Simulation summary

cubic SrNiO<sub>3</sub> by r²SCAN+U => m(Ni) 1.08 μ_B, m(O) -0.36 μ_B
CoMn4O8 (space group R-3m) by r²SCAN+U => m(Co) -2.57 μ_B
barium ruthenium iridium oxide (Ba<sub>20</sub>Ru<sub>11</sub>IrO<sub>48</sub>) (space group Pm) by r²SCAN => m(Ir) -0.12 μ_B
Tl<sub>2</sub>IrBr<sub>2</sub>Cl<sub>4</sub> (space group C2/m) by r²SCAN+rVV10 => m(Ir) 0.45 μ_B, m(Br) 0.05 μ_B, m(Cl) 0.05 μ_B
Ag5CoF8 (space group I-4) by r²SCAN+U => m(Co) 2.64 μ_B
Eu4AsSe3 (space group I4/mmm) by r²SCAN+rVV10 => m(As) -0.16 μ_B
silver manganese telluride (AgMnTe<sub>2</sub>) (space group Ibam) by r²SCAN+rVV10 => m(Mn) 4.04 μ_B, m(Te) -0.10 μ_B
Ni-Pd-Ag compound NiPd<sub>6</sub>Ag<sub>2</sub> (space group Fmmm) by r²SCAN => m(Ni) 1.25 μ_B